Simulation summary

TiCo<sub>2</sub>Si<sub>6</sub> (space group No. 164) by PET-OMat-S (machine-learned potential) → unit cell volume 127.3 Å³, number of formula units Z 1
Ir7Sn (space group Fm-3m) by GFN1-xTB (tight binding) → unit cell volume (32 atoms) 475.8 Å³
Rb<sub>2</sub>NaLaSb<sub>2</sub> (space group No. 115) by DFT (r2SCAN) → unit cell volume 246.2 Å³, number of formula units Z 1
Cu<sub>3</sub>ZnGa<sub>2</sub> (space group No. 123) by hybrid DFT (HSE06) → unit cell volume 80.75 Å³, number of formula units Z 1